First-principles data

## RbTlSe5 [Cm, monoclinic]
r2SCAN+rVV10 shifted to the HSE06 gap results
RI (long-wavelength limit): 3.28
high-frequency relative permittivity: 10.8
RI at 589 nm: 4.16
birefringence Δn at long wavelengths: 0.473
Δn at 589 nm: 1.626
photon energy at which the direct absorption coefficient reaches 1 μm⁻¹: 1.46 eV